First-principles data

crystal & space group & case & functional & remark & result \\
\hline
Ti2Pd2Cu3 & C2/m & - & r2SCAN & - & mean interband ε″ (800–2500 nm) 28 \\
cubic Cd4TeSe3 & P-43m & Se monovacancy, in the growth that favours it most & r²SCAN+rVV10 with HSE06 band edges & further charges may be stable & defect formation energy E^f for a mid-gap Fermi level 1.09 eV \\
monoclinic MnZrSe4 & C2/m & at 300 K & r²SCAN+rVV10 & metallic, and in good metals electrons carry most of the heat; the lattice part leaves out scattering by electrons, so may be too high & lattice thermal conductivity along the a axis within a single 100 nm grain 1.1 W/mK; b-axis κ_ph within one 100 nm crystallite 5.0 W/mK; c-axis lattice thermal conductivity of a single 100 nm grain 2.8 W/mK \\
orthorhombic Pt5PdSi3 & Amm2 & - & HSE06 & doubtful: it includes the strain energy of another functional's geometry & formation energy per atom -0.8 eV per atom \\
cubic antiperovskite Sr3SiO & - & - & PBEsol & - & softest optical mode frequency at q = 0 (negative if unstable) 69.98 cm^-1 \\
CoAl(110) on TaN(10−10) (tungsten carbide structure) & - & - & r²SCAN+rVV10 & - & W_sep 2.48 J m-2; W_adh (upper limit 2 × metal surface energy) 2.48 J m-2; contact angle 94 deg; equilibrium interfacial distance d_0 1.79 angstrom \\
Fr2ZnSe2 & Ibam & - & HSE06 & - & calculated band gap E_g 2.7 eV \\
orthorhombic Sr3Zn9In2 & Immm & - & r2SCAN & - & average Bader charge of Sr 1.32 e; average Bader charge of Zn -0.39 e; average Bader charge of In -0.21 e \\
monoclinic Sr2Pd6CuGe & C2/m & - & r2SCAN & - & unscreened Drude plasma energy 3.73 eV; lowest unscreened intraband plasma energy over electric-field directions 3.39 eV; position of the lowest plasmon resonance 9.02 eV; quasi-static Q_LSPR (−ε_1/ε_2) at 633 nm 0.03; solar absorptance α_s (opaque) 46 %; visible transmittance T_vis at a film thickness of 10 nm 24 % \\
tetragonal MgPd3Ga2 & P4/mmm & - & r2SCAN & - & DOS at E_F 0.35 per eV per atom \\
orthorhombic Cs2KCoCl6 & Immm & - & r²SCAN+U+rVV10 shifted to the HSE06 gap & - & n(0) 1.79; ε_inf 3.20; index of refraction at 589 nm 1.91; threshold energy for direct absorption of 1 per micrometer 2.38 eV; calculated onset energy in excess of the band gap E_g 0.10 eV; threshold energy for direct absorption of 10 per micrometer 2.74 eV \\
CaZnSn & P63/mmc & - & HSE06 + spin-orbit coupling & - & intrinsic thermopower at room temperature with a scattering rate proportional to the density of states 11 uV/K; intrinsic thermopower at 600 K with a scattering rate proportional to the density of states 42 uV/K; intrinsic thermopower at 900 K with a scattering rate proportional to the density of states 45 uV/K \\